r2SCAN+U and HSE06 predicts that GaCrWO6 (P4_2nm) (remark: signs depend on the cell's orientation) has a piezoelectric strain coefficient (d15) of -2.1 pC/N, a piezoelectric strain coefficient (d31) of -0.3 pC/N and a piezoelectric strain coefficient (d33) of 0.2 pC/N. r²SCAN predicts that TaMnFeGe (F-43m) (remark: signs depend on the cell's orientation) has a piezoelectric strain coefficient (d14) of -1.3 pC/N. r²SCAN predicts that Li2CdGeS4 (Pmn2_1) (remark: signs depend on the cell's orientation) has a piezoelectric strain coefficient (d15) of -10.0 pC/N, a piezoelectric strain coefficient (d24) of -9.0 pC/N, a piezoelectric strain coefficient (d31) of -1.9 pC/N, a piezoelectric strain coefficient (d32) of -5.4 pC/N and a piezoelectric strain coefficient (d33) of 6.5 pC/N. r2SCAN+rVV10 and r2SCAN gives SnGeSe4 (P-42c) (remark: signs depend on the cell's orientation) a piezoelectric strain coefficient (d14) of 1.1 pC/N and a piezoelectric strain coefficient (d36) of 13.2 pC/N. r²SCAN predicts that KGeON (Pca21) (remark: signs depend on the cell's orientation) has a piezoelectric strain coefficient (d15) of 0.6 pC/N, a piezoelectric strain coefficient (d24) of -2.5 pC/N, a piezoelectric strain coefficient (d31) of 0.8 pC/N, a piezoelectric strain coefficient (d32) of -2.0 pC/N and a piezoelectric strain coefficient (d33) of 0.7 pC/N. r2SCAN+rVV10 and r2SCAN predicts that CdZnTe2 (R3m) (remark: signs depend on the cell's orientation) has a piezoelectric strain coefficient (d15) of -1.5 pC/N, a piezoelectric strain coefficient (d22) of 0.3 pC/N, a piezoelectric strain coefficient (d31) of -0.3 pC/N and a piezoelectric strain coefficient (d33) of 0.5 pC/N. r²SCAN predicts that Rb2LiAsO4 (Cmc2_1) (remark: signs depend on the cell's orientation) has a piezoelectric strain coefficient (d15) of -5.9 pC/N, a piezoelectric strain coefficient (d24) of -6.2 pC/N, a piezoelectric strain coefficient (d31) of 0.3 pC/N, a piezoelectric strain coefficient (d32) of -1.1 pC/N and a piezoelectric strain coefficient (d33) of 0.7 pC/N. r²SCAN gives Lu11Y5O24 (C2) (remark: signs depend on the cell's orientation) a piezoelectric strain coefficient (d14) of 0.0 pC/N, a piezoelectric strain coefficient (d16) of -0.3 pC/N, a piezoelectric strain coefficient (d21) of -0.1 pC/N, a piezoelectric strain coefficient (d22) of 0.0 pC/N, a piezoelectric strain coefficient (d23) of 0.0 pC/N and a piezoelectric strain coefficient (d25) of 0.0 pC/N. r²SCAN predicts that chalcopyrite ZnSiAs2 (remark: signs depend on the cell's orientation) has a piezoelectric strain coefficient (d14) of -0.9 pC/N and a piezoelectric strain coefficient (d36) of -2.6 pC/N. r²SCAN gives SrTaAsO6 (P312) (remark: signs depend on the cell's orientation) a piezoelectric strain coefficient (d14) of -6.2 pC/N and a piezoelectric strain coefficient (d22) of 2.6 pC/N. r2SCAN+U and HSE06 gives NiCr2GeO6 (R3) (remark: signs depend on the cell's orientation) a piezoelectric strain coefficient (d11) of -0.4 pC/N, a piezoelectric strain coefficient (d14) of 0.6 pC/N, a piezoelectric strain coefficient (d15) of -2.7 pC/N, a piezoelectric strain coefficient (d22) of -0.9 pC/N, a piezoelectric strain coefficient (d31) of -0.6 pC/N and a piezoelectric strain coefficient (d33) of -0.1 pC/N. r²SCAN predicts that PdF4 (Fdd2) (remark: signs depend on the cell's orientation) has a piezoelectric strain coefficient (d15) of -6.1 pC/N, a piezoelectric strain coefficient (d24) of -5.1 pC/N, a piezoelectric strain coefficient (d31) of -2.0 pC/N, a piezoelectric strain coefficient (d32) of 0.7 pC/N and a piezoelectric strain coefficient (d33) of -7.5 pC/N. r2SCAN and HSE06 gives La4MnOS6 (P6_3mc) (remark: signs depend on the cell's orientation) a piezoelectric strain coefficient (d15) of -26.7 pC/N, a piezoelectric strain coefficient (d31) of 1.7 pC/N and a piezoelectric strain coefficient (d33) of -7.6 pC/N. r²SCAN predicts that HfW2O8 (P2_13) (remark: signs depend on the cell's orientation) has a piezoelectric strain coefficient (d14) of 5.6 pC/N. r²SCAN gives α-Zn3(BO3)(PO4) (remark: signs depend on the cell's orientation) a piezoelectric strain coefficient (d31) of -5.6 pC/N, a piezoelectric strain coefficient (d32) of -1.2 pC/N, a piezoelectric strain coefficient (d33) of 4.9 pC/N and a piezoelectric strain coefficient (d35) of 7.5 pC/N. r2SCAN+rVV10 and r2SCAN predicts that TeSe2 (P1) (remark: signs depend on the cell's orientation) has a piezoelectric strain coefficient (d31) of -1.4 pC/N, a piezoelectric strain coefficient (d32) of 0.1 pC/N, a piezoelectric strain coefficient (d33) of -11.3 pC/N, a piezoelectric strain coefficient (d34) of -5.1 pC/N, a piezoelectric strain coefficient (d35) of -133 pC/N and a piezoelectric strain coefficient (d36) of -40.8 pC/N.